Computed values

Formula & Symmetry & Case & Theory & Remark & Result \\
\hline
calcium gallate & #33 & p-type conduction & r2SCAN with spin–orbit coupling & The holes are so heavy that they may hop rather than move in bands, which the calculation assumes & peak thermoelectric power factor per relaxation time at 300 K 4.9 ×10¹⁰ W/(m K² s); peak thermoelectric power factor per relaxation time at 600 K 5.0 ×10¹⁰ W/(m K² s); peak thermoelectric power factor per relaxation time at 900 K 5.0 ×10¹⁰ W/(m K² s) \\
KMo$_{3}$S$_{3}$ & #176 & p-type conduction & r2SCAN with spin–orbit coupling & The undoped crystal's own electrons and holes change the coefficient by 10 μV/K or more up to 10²⁰ per cm³ at 300 K, up to 10²⁰ at 600 K and up to 10²⁰ at 900 K, and the second set's often at heavier doping and lower temperature too. Those values, of which some even have their sign reversed, hang on the overlap, and on giving electrons and holes the same relaxation time. r2SCAN can close a real gap. HSE06 gives these bands no gap & peak thermoelectric power factor per relaxation time at 600 K 0.90 ×10¹⁰ W/(m K² s); peak thermoelectric power factor per relaxation time at 900 K 0.15 ×10¹⁰ W/(m K² s) \\